DFT results

Crystal & Symmetry & Method & Result \\
\hline
cubic YCuPdIn & F-43m, cubic & PET-OMat-S (machine-learned potential) & unit cell volume 307.0 Å³; number of atoms in the cell 16 \\
rhombohedral RbO3Cl & R3m, rhombohedral & LDA & unit cell volume (hexagonal axes, Z = 3) 230.7 Å³ \\